r2SCAN meta-GGA run on rhombohedral Li2Mn3GaO8 in R-3m (remark: another spin order may be lower) finished: net magnetisation = 8.00 μB per formula unit
r2SCAN+rVV10 run on triclinic Cu2ZnGeTeS3 in P1 finished: net magnetisation = 0.00 μB per formula unit
r2SCAN+U run on tetragonal Bi2CoFeO6 in I4mm finished: net magnetisation = 0.00 μB per formula unit
r2SCAN+rVV10 run on MnPt5 in Cmmm finished: net magnetisation = 5.19 μB per formula unit
r2SCAN meta-GGA run on orthorhombic AgMgInSe3 in C222_1 finished: net magnetisation = 0.00 μB per formula unit
r2SCAN+U run on rhombohedral KMnVO4 in R-3 finished: net magnetisation = 0.00 μB per formula unit
r2SCAN meta-GGA run on monoclinic NaTiO(PO4) in P2_1/c finished: net magnetisation = 0.00 μB per formula unit
r2SCAN meta-GGA run on tetragonal Cd3Mn2O7 in I4/mmm finished: net magnetisation = 0.00 μB per formula unit